Simulation summary

Crystal	Symmetry	Functional	Result
rhombohedral Cs$_2$BiCu$_3$F$_{12}$	R$\bar{3}$m	HSE06	computed bandgap E$_g$ for a single spin orientation 5.29 eV
monoclinic Ba$_6$Pd$_3$Au	P2$_1$/m	r2SCAN	net magnetic moment μ 0.00 μ_B/atom